Simulation summary

1. α1-chromium(II) diphosphate: HSE06 hybrid DFT calculated band gap 4.18 eV
2. Y4InSn3 (space group Pmm2, #25): r2SCAN meta-GGA elastic constant (C44) 33.9 GPa, elastic constant (C55) 20.5 GPa, elastic constant (C66) 73.7 GPa
3. SrAu2GeS4 (space group I222, #23): r²SCAN+rVV10 density 6.00 g/cm³, energy above competing phases 25 meV/atom, cohesive energy 4.04 eV/atom
4. TaCoNiGa (space group F-43m, #216), keeping the TaCoNiAl lattice: MS2 net moment 0.40 μB/atom
5. AgMnIn2Te4 (space group Fmm2): r²SCAN+rVV10 elastic constant (C11) 47.0 GPa, elastic constant (C12) 31.2 GPa, elastic constant (C13) 24.7 GPa, elastic constant (C22) 71.8 GPa, elastic constant (C23) 42.0 GPa, elastic constant (C33) 33.8 GPa
6. Ti4CrFeC4H2 (space group P4mm, #99): DFT (PBEsol) density 5.37 g/cm³, energy above competing phases 78 meV/atom, states at Fermi level 0.28 per eV per atom
7. Cs2TlRuF6(110) slab (space group Fm-3m, #225), film thickness 6.5 Å: r²SCAN+D3(BJ)-ATM surface ionization energy 3.87 eV
8. KCmS4 (space group P4/nbm, #125): r2SCAN meta-GGA sizes of spin moments (with spin-orbit coupling, Cm) 6.57 μB
9. HfWTi2O8(100) slab (space group Cmmm, #65), film thickness 9.9 Å: r²SCAN+D3(BJ)-ATM surface energy 1.32 J/m2
10. barium ditelluride (space group I4/mcm, #140): r²SCAN+rVV10 volume 38.6 Å³/atom
11. CoIrAl2 (space group Fm-3m, #225): r2SCAN meta-GGA permittivity at 633 nm (ε2) 16
12. Na2SnF4 (space group C2/c, #15): r2SCAN meta-GGA energy above hull 63 meV/atom, cohesive energy 3.96 eV/atom, density 3.75 g/cm³, formation energy with spin-orbit coupling -2.681 eV/atom